Within PET-OMat-S (machine-learned potential), trigonal HgAsN (P3m1, trigonal) (remark: doubtful: it relaxed to a cell whose proportions differ from the given one's by over 8%) is found to have a unit cell volume (3 atoms) of 61.93 Å³.